Calculated properties

According to r²SCAN, Nb₅TaGe₄ in P4/m has a cell volume V of 166.6 Å³ and a number of formula units Z of 1.